Simulation summary

## Ti3AlN (110) [Pm-3m]/VFeSb (110) [F-43m]
r2SCAN+rVV10 with HSE06 band edges results
remark: this method failed a lab check: a barrier's change between two metals on one substrate
electron barrier: 0.67 eV
hole barrier: 0.78 eV

## Eu on a BAs (001) substrate
r2SCAN with HSE06 band edges results
remark: this method failed a lab check: a barrier's change between two contacts on one III–V crystal; this method failed a lab check: a barrier's change between two nitrides or other such compounds on Si or Ge
electron barrier: 1.12 eV
hole barrier: 0.638 eV

## HfGe2 (010) [Cmcm]/SrH2 (100) [Pnma]
r2SCAN+rVV10 with HSE06 band edges results
remark: this method failed a lab check: a barrier's change between two metals on one substrate
electron barrier: 1.26 eV
hole barrier: 2.95 eV

## Ru2Si on a Si (001) substrate, with H segregation
r2SCAN with HSE06 band edges results
remark: this method failed its lab check
electron barrier: 0.66 eV
hole barrier: 0.46 eV

## Pt5Ga3 on a 4H-SiC (0001) substrate
r2SCAN with HSE06 band edges results
remark: this method failed its lab check
electron barrier: 1.76 eV
hole barrier: 1.37 eV

## C49-TiSi2 on an AlSb (110) substrate
r2SCAN with HSE06 band edges results
remark: this method failed a lab check: a barrier's change between two contacts on one III–V crystal; this method failed a lab check: a barrier's change between two nitrides or other such compounds on Si or Ge
electron barrier: 0.76 eV
hole barrier: 0.81 eV

## TaO2 (100) [P42/mnm]/AlGaN2 (100) [Pmc21] [wurtzite (11-20)]
r2SCAN+rVV10 with HSE06 band edges results
remark: this method failed a lab check: a barrier's change between two metals on one substrate
electron barrier: 1.31 eV
hole barrier: 3.08 eV

## ScCu2Ga on a Si (110) substrate
r2SCAN with HSE06 band edges results
remark: this method failed its lab check
electron barrier: 0.32 eV
hole barrier: 0.80 eV

## ScRu on a 3C-SiC (110) substrate
r2SCAN with HSE06 band edges results
remark: this method failed its lab check
electron barrier: 0.61 eV
hole barrier: 1.61 eV

## PdGa5 on an AlN (0001) substrate
r2SCAN with HSE06 band edges results
remark: this method failed its lab check
electron barrier: 2.57 eV
hole barrier: 3.04 eV

## W on a CdSe (000-1) substrate
r2SCAN with HSE06 band edges results
remark: this method failed a lab check: a barrier's change between two contacts on one III–V crystal; this method failed a lab check: a barrier's change between two nitrides or other such compounds on Si or Ge
electron barrier: 0.466 eV
hole barrier: 0.948 eV

## RhSn2 on an AlGaN2 (0001) substrate
r2SCAN with HSE06 band edges results
remark: this method failed its lab check
electron barrier: 1.43 eV
hole barrier: 2.76 eV

## TiC on a β-Ga2O3 (001) substrate
r2SCAN with HSE06 band edges results
remark: this method failed its lab check
electron barrier: 0.01 eV
hole barrier: 4.18 eV

## TiTe2 contact to 1L-GeS
r2SCAN+rVV10 with HSE06 band edges results
remark: this method failed a lab check: a barrier's change between two contacts, against spectra
electron barrier: 1.778 eV
hole barrier: 0.622 eV

## Pt (111) [Fm-3m]/SnO2 (101) [P42/mnm]
r2SCAN+rVV10 with HSE06 band edges results
remark: this method failed a lab check: a barrier's change between two metals on one substrate
electron barrier: 0.554 eV
hole barrier: 2.30 eV

## P63/mmc Ta4AlC3(0001) on I-42d CuInSe2(110)
r2SCAN+rVV10 with HSE06 band edges results
remark: this method failed a lab check: a barrier's change between two metals on one substrate
electron barrier: -0.07 eV
hole barrier: 0.81 eV